According to r2SCAN with spin–orbit coupling, Al2GeTe (I-42d) has a split-off energy Δ_so of 0.45 eV, a SOC-induced valence-band spin splitting of 0.00 meV and a CB spin splitting of 0.00 meV.
At the HSE06 with spin-orbit coupling where it matters, at 300 K level, In3YS6 (P2_1/m, No. 11) shows a hole density-of-states effective mass (HSE06) of 2.58 m_e.
At the r²SCAN level, Hf3Mg5 (P4/mmm, No. 123) shows a magnetization M of 0.00 μ_B/atom.
According to r²SCAN, inverse perovskite AlSc3C has a phonon contribution to the Helmholtz free energy (T = 50 K) of 51 meV atom⁻¹, a phonon contribution to the Helmholtz free energy (T = 100 K) of 50 meV atom⁻¹, a phonon contribution to the Helmholtz free energy (T = 200 K) of 39 meV atom⁻¹, a phonon contribution to the Helmholtz free energy (T = 298 K) of 20 meV atom⁻¹, a phonon contribution to the Helmholtz free energy (T = 600 K) of -79 meV atom⁻¹ and a phonon contribution to the Helmholtz free energy (T = 1000 K) of -267 meV atom⁻¹.
According to r2SCAN with HSE06 band edges, an oxygen self-interstitial (O(i)) in LiNbO3-type SnZnO3 has a number of unpaired electrons in the +1 charge state of 1, a number of unpaired electrons in the 0 charge state of 0.00 and a number of unpaired electrons in the -2 charge state of 0.00.
At the HSE06 with spin–orbit coupling level, mobile holes (h⁺) in high-temperature Ru2Ge3 shows a thermoelectric power (TEP) at 300 K with doping of 1e+18 per cubic centimetre of 333 μV/K, a thermoelectric power (TEP) at 300 K with doping of 1e+19 per cubic centimetre of 152 μV/K and a thermoelectric power (TEP) at 300 K with doping of 1e+20 per cubic centimetre of 42 μV/K.
At the r2SCAN+rVV10 level, PaPtKTe3 (Cmcm, No. 63) shows an energy above hull (E_hull) of 35 meV atom⁻¹, a cohesion energy of 4.57 eV atom⁻¹, a ρ of 7.73 g/cm^3 and a DFT+SOC formation energy of -0.998 eV atom⁻¹.
According to r2SCAN shifted to the HSE06 gap, Am5As2O10Cl (C2/m, No. 12) has a long-wavelength refractive index of 2.09, an ε_inf of 4.37, a n(589 nm) of 2.19, a birefringence Δn at long wavelengths of 0.078, a birefringence at 589 nm of 0.129 and a direct absorption onset at α = 1 μm⁻¹ of 2.71 eV.
At the r²SCAN level, ZnIr3RhB3 (Pmmm, No. 47) shows a density of states at the Fermi energy including spin-orbit interaction of 0.31 per eV per atom and an atomisation energy per atom including spin-orbit effects of 5.87 eV atom⁻¹.
According to r²SCAN, Zn4Rh5Ta (P4/mmm, No. 123) has a bandgap calculated with spin–orbit coupling (SOC) of 0.00 eV.
According to r2SCAN+rVV10, Ga2Te2S (Cc) (at 300 K) has a cubic anharmonic force as a percentage of the harmonic force at classical thermal displacements of 19, a percentage of the inverse lifetime of heat-carrying phonons due to four-phonon collisions of 11 and a percentage of lattice thermal conductivity from wave-like tunnelling of 1.
At the sX-LDA level, CoSnTe (P21/c) (on the lattice of RhSnTe) shows a median photon energy of the optical transitions of 1.460 eV.